Sn5PbSe6 (C2/m) was studied in GGA-PBEsol, where its unit cell volume (24 atoms) equals 639.8 Å³ and its volume per atom equals 26.66 Å³. Within PET-MAD-S 1.6 (machine-learned potential), Ga4Al3Zn (Cm) is found to have a unit cell volume (Z = 2) of 302.8 Å³ and a volume per atom of 18.92 Å³. HfSi29N40 (Pm) was studied in r²SCAN, where its unit-cell volume (70 atoms) equals 739.9 Å³. Within PET-MAD-S 1.6 (machine-learned potential), ZnMgO2 (R3m) is found to have a conventional cell volume (hexagonal axes) of 283.9 Å³ and a number of formula units Z of 6. Within r²SCAN, TiHf7Ba8O24 (Pm-3m) is found to have a unit cell volume of 574.0 Å³ and a number of formula units Z of 1. Within r²SCAN+U, elpasolite-type FeLiK2F6 is found to have a volume of the conventional unit cell (Z = 4) of 509.6 Å³. Within PET-OMat-S (machine-learned potential), ordered Sn0.25Si0.5Ge0.25 (Cm) is found to have a unit cell volume of 394.8 Å³ and a number of atoms in the cell of 16. Within PET-OMat-S (machine-learned potential), Ga6InN7 (R3m) is found to have a unit cell volume (hexagonal axes, Z = 3) of 518.7 Å³. Ta2ScAgO7 (P4/mmm) was studied in MACE-MPA-0+D3(BJ) (machine-learned potential), where its volume of the unit cell (Z = 1) equals 153.9 Å³ and its volume per atom equals 13.99 Å³. Within r²SCAN, TaPd6Zn (P4/mmm) is found to have a conventional cell volume (Z = 1) of 119.0 Å³. InLuO3 (R-3) was studied in SevenNet-0 (machine-learned potential), where its unit-cell volume (hexagonal axes, Z = 6) equals 405.2 Å³. AlCuCoTi (Pmm2) was studied in LDA, where its unit cell volume (4 atoms) equals 49.49 Å³. Within r²SCAN, beta-sodium metavanadate is found to have a conventional cell volume (Z = 4) of 287.4 Å³. CsCl-type GaIr was studied in LDA, where its unit cell volume equals 27.06 Å³ and its number of formula units Z equals 1. rock-salt germanium telluride was studied in optB86b-vdW, where its unit cell volume (Z = 4) equals 212.9 Å³ and its volume per atom equals 26.61 Å³. ThSe2 (Pnma) was studied in GGA-PBEsol, where its unit-cell volume equals 296.2 Å³ and its number of formula units Z equals 4.